Ag₁₂PdAu₃Te₆Cl₂ (R32) | r2SCAN+rVV10 | unit cell volume (hexagonal axes, 72 atoms): 1608 Å³ | volume per atom: 22.33 Å³
Li₂ZnGaAlS₅ (C2) | r2SCAN+rVV10 | unit cell volume (40 atoms): 781.6 Å³